Computed values

At the rev-vdW-DF2 level, CoPSe₃ (R3̄) shows a unit-cell volume (hexagonal axes) of 594.3 Å³ and a number of formula units Z of 6.
According to PET-MAD-S 1.6 (machine-learned potential), Y₃Si₂F (P4̄m2) has a conventional cell volume of 141.9 Å³, a number of formula units Z of 1 and a volume per atom of 23.65 Å³.
According to PET-OMat-S (machine-learned potential), Sc₃CuIn₂ (P4/mmm) has a volume of the conventional unit cell of 125.0 Å³, a number of atoms in the cell of 6 and a volume per atom of 20.83 Å³.
According to DFT-PBEsol, LaYScGa2 (F222) has a unit cell volume of 497.1 Å³ and a number of atoms in the cell of 20.
At the rev-vdW-DF2 level, GaGe2SbTe5 (P3m1) shows a unit cell volume of 255.5 Å³ and a number of formula units Z of 1.
According to PET-OMat-S (machine-learned potential), NbReSi (P6̄2m) has a volume of the unit cell (Z = 3) of 135.9 Å³.
According to DFT-PBE, Sc₄Fe₂InAl (Pmmm) has a unit cell volume of 144.9 Å³ and a number of formula units Z of 1.
At the DFT-r2SCAN level, NbSn2 (I4/mmm) shows a cell volume (6 atoms) of 124.5 Å³.
According to MACE-MPA-0 (machine-learned potential), YAgTe₂ (P4̄2₁m) has a unit-cell volume of 239.4 Å³ and a number of atoms in the cell of 8.
According to MACE-MPA-0 (machine-learned potential), Nb₆WPd (I4/mmm) has a unit cell volume of 280.0 Å³ and a number of atoms in the cell of 16.
At the DFT-PBE level, Hf₂WC₃ (I4/mmm) shows a volume of the conventional unit cell (Z = 2) of 141.5 Å³ and a volume per atom of 11.79 Å³.
At the r²SCAN+rVV10 level, NbCr2SeS5 (Cm) shows a cell volume V (Z = 2) of 341.2 Å³.